DFT results

CsAg2TlSe2 (space group P-3m1) by DFT-PBEsol → volume of the conventional unit cell (6 atoms) 166.9 Å³
CuInTe₂ (space group I4̄2d) by hybrid DFT (HSE06) → volume of the conventional unit cell (16 atoms) 489.0 Å³
CsCl-type TlI (space group Pm3̄m) by r²SCAN+rVV10 → volume of the conventional unit cell 73.34 Å³, number of formula units Z 1
MgSnF₆ (space group R3̄) by PET-MAD-S 1.6+D3(BJ) (machine-learned potential) (remark: doubtful: it relaxed to a cell whose proportions differ from the given one's by over 8%) → volume of the conventional unit cell (hexagonal axes) 308.1 Å³, number of formula units Z 3
CaC2-type LuC₂ by hybrid DFT (HSE06) → volume of the conventional unit cell (Z = 2) 77.70 Å³, volume per atom 12.95 Å³
In2Zr4N3 (space group P-3m1) by DFT (r2SCAN) → volume of the conventional unit cell (Z = 1) 142.7 Å³, volume per atom 15.85 Å³
Ge₂SSe (space group Pmc2₁) by DFT (LDA) → volume of the conventional unit cell 163.3 Å³, number of atoms in the cell 8
HgMg2Te3 (space group Imm2) by PET-OMAD-S (machine-learned potential) → volume of the conventional unit cell 404.8 Å³, number of formula units Z 2, volume per atom 33.73 Å³